Crystal  Space group  System  Method  Remark  Result
HgZnSe₂  Pna2₁  vacancy on the Hg sublattice  r2SCAN+rVV10 with HSE06 band edges  further charges may be stable  (0/2+) defect level above the top of the valence band 0.18 eV; (0/2+) defect level below the bottom of the conduction band 0.89 eV; (2-/1-) defect level above the top of the valence band 0.43 eV; (2-/1-) defect level below the bottom of the conduction band 0.64 eV
Ag₂GaBO₄  I4̄  vacancy on the Ag sublattice, Wyckoff position 2c at (0, 0.5, 0.25)  r2SCAN with HSE06 band edges  -  acceptor ionization energy (1-/0) 1.07 eV; (1-/0) defect level below the bottom of the conduction band 1.00 eV
NaErO2  C2/c  Mg on Na's site, site 4e at 0 0.82 0.25  r2SCAN with HSE06 band edges  further charges may be stable; 4f levels left out  (0/1+) defect level above the top of the valence band 5.35 eV; donor ionization energy (0/1+) 0.52 eV
AlN  -  Ag dopant on an Al site  DD-RSH-CAM  -  (1+/4+) defect level above the top of the valence band 0.22 eV; (1+/4+) defect level below the bottom of the conduction band 6.25 eV; (0/1+) defect level above the top of the valence band 1.74 eV; donor ionization energy (0/1+) 4.73 eV; acceptor ionization energy (1-/0) 2.30 eV; (1-/0) defect level below the bottom of the conduction band 4.17 eV
Ba2CaC6O6N6  R-3  N on O's site  HSE  -  (0/1+) defect level above the top of the valence band 0.84 eV; donor ionization energy (0/1+) 5.19 eV; acceptor ionization energy (1-/0) 2.90 eV; (1-/0) defect level below the bottom of the conduction band 3.13 eV
CuPt-ordered InGaP2  R3m  P on In's site  HSE  further charges may be stable  (1+/2+) defect level above the top of the valence band 0.72 eV; (1+/2+) defect level below the bottom of the conduction band 0.77 eV; (0/1+) defect level above the top of the valence band 0.96 eV; donor ionization energy (0/1+) 0.52 eV
glassy ZrO (atomic ratio Zr:O = 33.3:66.7)  -  holes trapped by the film itself, avg. over sites  HSE  this method failed its lab check; a learned potential made the glass  (1+/2+) defect level above the top of the valence band 1.75 eV; (1+/2+) defect level below the bottom of the conduction band 3.45 eV; (0/1+) defect level above the top of the valence band 0.97 eV; donor ionization energy (0/1+) 4.24 eV; (0/2+) defect level above the top of the valence band 1.36 eV; (0/2+) defect level below the bottom of the conduction band 3.85 eV
Ba₅Se₄S  Immm  S interstitial  r2SCAN+rVV10 with HSE06 band edges  further charges may be stable  (0/2+) defect level above the top of the valence band 0.19 eV; (0/2+) defect level below the bottom of the conduction band 2.65 eV; (2-/0) defect level above the top of the valence band 2.44 eV; (2-/0) defect level below the bottom of the conduction band 0.40 eV
4H-SiC  P6₃mc  complex formed by an interstitial O atom and an interstitial F atom  HSE  -  (1-/1+) defect level above the top of the valence band 1.10 eV; (1-/1+) defect level below the bottom of the conduction band 2.04 eV
HgGa₄Sb₄Te  R3m  Si dopant on a Ga site, at (0, 0, 0.4), Wyckoff 3a  HSE  -  (0/1+) defect level above the top of the valence band 0.57 eV; donor ionization energy (0/1+) 0.00 eV
Mg2GeS4  Pnma  Sb on Ge's site  HSE  -  (0/1+) defect level above the top of the valence band 2.13 eV; donor ionization energy (0/1+) 1.36 eV; acceptor ionization energy (1-/0) 2.32 eV; (1-/0) defect level below the bottom of the conduction band 1.18 eV
RbBaScSi₃O₉  P2₁/c  Mg dopant on a Sc site  HSE  further charges may be stable  (0/1+) defect level above the top of the valence band 0.91 eV; donor ionization energy (0/1+) 5.59 eV; acceptor ionization energy (1-/0) 1.09 eV; (1-/0) defect level below the bottom of the conduction band 5.42 eV
beta-Si₃N₄  -  complex formed by a Ti dopant on a Si site and a Si-on-N antisite  PBE0  -  (2+/3+) defect level above the top of the valence band 1.89 eV; (1+/2+) defect level above the top of the valence band 2.12 eV; (0/1+) defect level above the top of the valence band 2.99 eV; (2-/0) defect level above the top of the valence band 4.41 eV
Sn2TeSe6  C2/m  Se vacancy, site 4i at 0.17 0 0.09  r2SCAN+rVV10 with HSE06 band edges  further charges may be stable  (0/2+) defect level above the top of the valence band 0.29 eV; (0/2+) defect level below the bottom of the conduction band 0.30 eV
glassy InO (atomic ratio In:O = 40:60)  -  Eu dopant on an In site, avg. over sites  r²SCAN  the same calculation in HSE06 failed its lab check; a learned potential made the glass  (0/1+) defect level above the top of the valence band 0.05 eV
Ca₂TiSnSi₂O₁₀  P1̄  Li dopant on a Ca site  r2SCAN with HSE06 band edges  -  acceptor ionization energy (1-/0) 1.51 eV; (1-/0) defect level below the bottom of the conduction band 3.53 eV
alpha-V₂O₅  -  interstitial Li atom  r2SCAN+rVV10 with HSE06 band edges  further charges may be stable  (0/1+) defect level above the top of the valence band 2.85 eV; donor ionization energy (0/1+) 0.41 eV
chalcopyrite MgSnP₂  -  vacancy on the Sn sublattice  HSE  further charges may be stable  (1+/2+) defect level above the top of the valence band 0.58 eV; (1+/2+) defect level below the bottom of the conduction band 1.52 eV; (0/1+) defect level above the top of the valence band 0.62 eV; donor ionization energy (0/1+) 1.47 eV
Ca₂TiO₄  Pnma  La dopant on a Ca site, Wyckoff position 4c at (0.22, 0.25, 0.49)  HSE  further charges may be stable  (0/1+) defect level above the top of the valence band 5.08 eV; donor ionization energy (0/1+) 0.75 eV
MgZn₃Se₄  P4̄3m  Sm dopant on a Zn site  r2SCAN with HSE06 band edges  4f levels left out  (0/1+) defect level above the top of the valence band 2.61 eV; donor ionization energy (0/1+) 0.03 eV
α-quartz SiO₂  -  complex formed by an interstitial Li atom and a N dopant on an O site  r²SCAN  the host may rearrange around N_O–Li_i(-2); some electrons of N_O–Li_i(-2) may be the host's own  (2-/0) defect level above the top of the valence band 6.72 eV
glassy TeO (atomic ratio Te:O = 33.3:66.7)  -  Sb dopant on a Te site, avg. over sites  HSE  this method failed its lab check; a learned potential made the glass  (0/1+) defect level above the top of the valence band 2.28 eV; donor ionization energy (0/1+) 1.64 eV; acceptor ionization energy (1-/0) 0.91 eV; (1-/0) defect level below the bottom of the conduction band 3.01 eV; (1-/1+) defect level above the top of the valence band 1.59 eV; (1-/1+) defect level below the bottom of the conduction band 2.33 eV
TmMoO₄F  C2/m  Nb dopant on a Mo site  HSE  further charges may be stable; 4f levels left out  acceptor ionization energy (1-/0) 1.45 eV; (1-/0) defect level below the bottom of the conduction band 3.77 eV
In₂Se₃  Cc  N dopant on a Se site, at (0.14, 0.27, 0.9), Wyckoff 4a  HSE  further charges may be stable  acceptor ionization energy (1-/0) 0.41 eV; (1-/0) defect level below the bottom of the conduction band 1.07 eV
Ag₂HgGeS₄  I4̄2m  vacancy on the Hg sublattice  HSE  further charges may be stable  (0/2+) defect level above the top of the valence band 0.24 eV; (0/2+) defect level below the bottom of the conduction band 0.98 eV; (2-/0) defect level above the top of the valence band 0.51 eV; (2-/0) defect level below the bottom of the conduction band 0.71 eV
ZnTaO₃F  P1̄  Eu dopant on a Zn site  HSE  -  (1+/2+) defect level above the top of the valence band 0.07 eV; (1+/2+) defect level below the bottom of the conduction band 5.91 eV; (0/1+) defect level above the top of the valence band 4.00 eV; donor ionization energy (0/1+) 1.98 eV
Mg3HgO4  Cmmm  Cl on O's site, site 4i at 0 0.24 0  HSE  -  (0/1+) defect level above the top of the valence band 2.15 eV; donor ionization energy (0/1+) 0.00 eV
Rb₂PdF₆  Fm3̄m  Sr dopant on a Rb site  HSE  further charges may be stable  (0/1+) defect level above the top of the valence band 3.36 eV; donor ionization energy (0/1+) 1.25 eV
Ge4Se3S  P-1  interstitial H  HSE  -  (1-/1+) defect level above the top of the valence band 0.86 eV; (1-/1+) defect level below the bottom of the conduction band 0.60 eV
HfS₂  P6₃/mmc  interstitial H atom  r2SCAN+rVV10 with HSE06 band edges  -  (0/1+) defect level above the top of the valence band 1.85 eV; donor ionization energy (0/1+) 0.03 eV; acceptor ionization energy (1-/0) 1.87 eV; (1-/0) defect level below the bottom of the conduction band 0.00 eV
Ba₄SeS₃  Cmmm  S interstitial  HSE  -  (1+/2+) defect level above the top of the valence band 0.33 eV; (1+/2+) defect level below the bottom of the conduction band 2.66 eV; (0/1+) defect level above the top of the valence band 0.68 eV; donor ionization energy (0/1+) 2.31 eV; (2-/0) defect level above the top of the valence band 2.58 eV; (2-/0) defect level below the bottom of the conduction band 0.41 eV
Sr₂V₂O₇  C2/m  vacancy on the vanadium sublattice  HSE  -  (5-/3-) defect level above the top of the valence band 4.60 eV; (5-/3-) defect level below the bottom of the conduction band 0.29 eV